First-principles data

[r2SCAN] zinc ruthenium tantalum oxide ZnRuTaO6 [P4_2nm]: conduction-band density-of-states effective mass = 1.8 m0, effective density of states in the conduction band at 300 K = 6e+19 per cm³, E(next same-spin CB) − E(lowest CB) = 0.37 eV, m_h = 2.4 m0, m_h* (DOS) = 7.3 m0, effective density of states at the valence band edge at 300 K = 4.9e+20 per cm³
[r2SCAN] SrPtPuO6 [P-31c]: conduction-band density-of-states effective mass = 11 m0, effective density of states in the conduction band at 300 K = 9.7e+20 per cm³, E(next same-spin CB) − E(lowest CB) = 0.00 eV, energy separation to the opposite-spin conduction band minimum = 0.62 eV, m_h = 12 m0, m_h* (DOS) = 5.0 m0
[r²SCAN+rVV10] C8H10O3 [P-1]: conduction-band density-of-states effective mass = 6.3 m0, effective density of states in the conduction band at 300 K = 4e+20 per cm³, energy of the next conduction band above the lowest one = 0.34 eV, m_h = 12 m0, m_h* (DOS) = 9.0 m0, effective density of states at the valence band edge at 300 K = 6.8e+20 per cm³
[r²SCAN+U] Ba3Fe2RhO9 [P63mc]: conduction-band density-of-states effective mass = 5.7 m0, effective density of states in the conduction band at 300 K = 3.4e+20 per cm³, E(next same-spin CB) − E(lowest CB) = 0.00 eV, energy separation to the opposite-spin conduction band minimum = 2.32 eV, m_h = 5.1 m0, m_h* (DOS) = 5.1 m0
[r2SCAN] thallium iron sulfide TlFe2S2 [Cmcm]: conduction-band density-of-states effective mass = 7.0 m0, effective density of states in the conduction band at 300 K = 4.7e+20 per cm³, E(next same-spin CB) − E(lowest CB) = 0.00 eV, m_h = 1.6 m0, m_h* (DOS) = 7.4 m0, effective density of states at the valence band edge at 300 K = 5.1e+20 per cm³
[r²SCAN+U] lutetium nickel titanium oxide Lu2NiTiO6 [R-3]: conduction-band density-of-states effective mass = 9.5 m0, effective density of states in the conduction band at 300 K = 7.4e+20 per cm³, E(next same-spin CB) − E(lowest CB) = 0.01 eV, m_h = 2.6 m0, m_h* (DOS) = 2.7 m0, effective density of states at the valence band edge at 300 K = 1.1e+20 per cm³
[r2SCAN] NdGaO3 [Pnma]: conduction-band density-of-states effective mass = 0.48 m0, effective density of states in the conduction band at 300 K = 8.5e+18 per cm³, energy of the next conduction band above the lowest one = 0.88 eV, m_h = 3.0 m0, m_h* (DOS) = 5.8 m0, effective density of states at the valence band edge at 300 K = 3.5e+20 per cm³
[r2SCAN] LiRhSe2 [P-3m1]: conduction-band density-of-states effective mass = 3.2 m0, effective density of states in the conduction band at 300 K = 1.4e+20 per cm³, energy of the next conduction band above the lowest one = 0.00 eV, m_h = 1.1 m0, m_h* (DOS) = 4.7 m0, effective density of states at the valence band edge at 300 K = 2.6e+20 per cm³